When CuGaSnS4 in P4122 is calculated with r²SCAN+rVV10, the unit-cell volume (Z = 4) is 534.0 Å³.

When NbNi8 in I4/mmm is calculated with r2SCAN meta-GGA, the unit-cell volume (Z = 2) is 201.1 Å³.

When BiAlTeO6 in P312 is calculated with HSE06 hybrid DFT, the unit-cell volume (Z = 1) is 111.6 Å³ and the volume per atom is 12.40 Å³.

We ran optB88-vdW on Mg2NbN3 in C2/c and found that its unit-cell volume is 302.1 Å³, its number of atoms in the cell is 24 and its volume per atom is 12.59 Å³.

When CeNiAl3Si in Cm is calculated with HSE06 hybrid DFT, the unit-cell volume (24 atoms) is 402.5 Å³.

When Hf2ON2 in P1 is calculated with HSE06 hybrid DFT, the unit-cell volume (Z = 8) is 508.0 Å³ and the volume per atom is 12.70 Å³.

We ran SevenNet-0+D3(BJ) (machine-learned potential) on ScAlO3 (scandium aluminate) in R3c and found that its unit-cell volume (hexagonal axes, 30 atoms) is 295.2 Å³ and its volume per atom is 9.841 Å³.

We ran GGA-PBEsol on Pt2FeCo in Imm2 and found that its unit-cell volume is 106.2 Å³ and its number of formula units Z is 2.

When Ho-123 (Ba2HoCu3O7) is calculated with r2SCAN meta-GGA, the unit-cell volume (Z = 1) is 171.1 Å³.

We ran SevenNet-0 (machine-learned potential) on CsAuCdTe2 in Cmme and found that its unit-cell volume is 800.9 Å³, its number of atoms in the cell is 20 and its volume per atom is 40.04 Å³.

We ran r²SCANh on LiCuGa2Se4 in I-4 and found that its unit-cell volume (16 atoms) is 357.4 Å³.

We ran WC on VHfCN in R3m and found that its unit-cell volume (hexagonal axes) is 124.2 Å³, its number of formula units Z is 3 and its volume per atom is 10.35 Å³.

We ran rev-vdW-DF2 on AsAl3B2N6 in P3m1 and found that its unit-cell volume (Z = 1) is 114.2 Å³.

When BaSrTi2O6 (BST50) in I4mm is calculated with HSE06 hybrid DFT, the unit-cell volume is 247.4 Å³ and the number of atoms in the cell is 20.

We ran TM on MoMnFeAl in F-43m and found that its unit-cell volume (Z = 4) is 196.1 Å³.

We ran r²SCAN+rVV10 on Rb3LaPu2Se6 in C2/m and found that its unit-cell volume is 777.8 Å³ and its number of formula units Z is 2.

We ran r2SCAN meta-GGA on Na2Cu4TiWTe8 in I-4m2 and found that its unit-cell volume is 1057 Å³ and its number of formula units Z is 2.

We ran r2SCAN meta-GGA on Nb2Cr2C3 in C2/m and found that its unit-cell volume is 155.7 Å³, its number of atoms in the cell is 14 and its volume per atom is 11.12 Å³.

We ran r2SCAN meta-GGA on BaCuZnGa2 in I-4m2 and found that its unit-cell volume (Z = 2) is 212.7 Å³.

When Sc2Sn3N4 in R3m is calculated with r²SCAN+rVV10, the unit-cell volume (hexagonal axes, Z = 6) is 797.0 Å³ and the volume per atom is 14.76 Å³.

When AuCu in I41/amd is calculated with SevenNet-l3i5 (machine-learned potential), the unit-cell volume is 121.1 Å³ and the number of formula units Z is 4.

When Ta4Nb4Pb in Imm2 is calculated with r2SCAN meta-GGA, the unit-cell volume is 337.6 Å³ and the number of atoms in the cell is 18.

When InAlB2Sb4 in Pmm2 is calculated with AM05, the unit-cell volume is 198.5 Å³ and the number of formula units Z is 1.

We ran PET-OMat-S+D3(BJ) (machine-learned potential) on In3AlBi4 in P-43m and found that its unit-cell volume is 295.3 Å³ and its number of formula units Z is 1.